DFT results

compound  space group  method  result
MgSiN2  R-3m  SOGGA  unit cell volume (hexagonal axes) 154.2 Å³; number of formula units Z 3
La7Bi3O6S9  Cm  rev-vdW-DF2  unit cell volume (50 atoms) 1176 Å³
Zr2HfN3  P21/m  MACE-MPA-0 (machine-learned potential)  unit cell volume (12 atoms) 144.6 Å³
ordered Hg0.5Zn0.5S  P3m1  Stillinger-Weber (force field)  unit cell volume 89.25 Å³; number of atoms in the cell 4
Sr2Ag2Zn  C2/m  DFT (LDA)  unit cell volume (10 atoms) 247.4 Å³
CoCuSn6  R-3  DFT (PBEsol)  unit cell volume (hexagonal axes) 541.5 Å³; number of formula units Z 3
Ru4HgPb3O14  C2  DFT (r2SCAN)  unit cell volume (Z = 2) 556.6 Å³; volume per atom 12.65 Å³
2H-CrS2  P63/mmc  PET-MAD-S 1.6+D3(BJ) (machine-learned potential)  unit cell volume (Z = 2) 98.63 Å³
RhMg2Nd  Cmcm  DFT (r2SCAN)  unit cell volume (Z = 4) 357.1 Å³
La4Se3S3  Pmc21  hybrid DFT (HSE06)  unit cell volume 532.6 Å³; number of formula units Z 2
MgPTe3  R-3  r2SCAN+rVV10  unit cell volume (hexagonal axes, 30 atoms) 899.1 Å³; volume per atom 29.97 Å³
hexagonal SnNi3  -  r2SCAN+rVV10  unit cell volume 99.15 Å³; number of formula units Z 2
BiSr2Br2  I4/mmm  DFT (PBEsol)  unit cell volume (10 atoms) 348.8 Å³; volume per atom 34.88 Å³
Ga2GeSiO7  Cm  DFT (PBE)  unit cell volume 252.4 Å³; number of formula units Z 2
GaAgAu2  P21/c  DFT (r2SCAN)  unit cell volume (16 atoms) 277.0 Å³
Ni2Fe3  P4/mmm  SevenNet-0 (machine-learned potential)  unit cell volume 114.1 Å³; number of atoms in the cell 10
TcAg2F6  P-3m1  PET-MAD-S 1.6 (machine-learned potential)  unit cell volume 114.7 Å³; number of formula units Z 1; volume per atom 12.74 Å³
TlInAl2Br8  R-3  r2SCAN+rVV10  unit cell volume (hexagonal axes) 1189 Å³; number of atoms in the cell 36
PtCeSi2  Cmcm  DFT (r2SCAN)  unit cell volume (16 atoms) 304.6 Å³
Sc2NaSbO6  R3  DFT (PBEsol)  unit cell volume (hexagonal axes, 30 atoms) 365.3 Å³
Ag2LaO4  I41/a  DFT (r2SCAN)  unit cell volume (28 atoms) 385.3 Å³
InZnAgSe3  Cm  hybrid DFT (HSE06)  unit cell volume (12 atoms) 317.8 Å³
Hg2Ge2P3Bi  C2  HSEsol  unit cell volume 387.0 Å³; number of formula units Z 2
GaCuS2  P3m1  SevenNet-l3i5 (machine-learned potential)  unit cell volume 77.16 Å³; number of atoms in the cell 4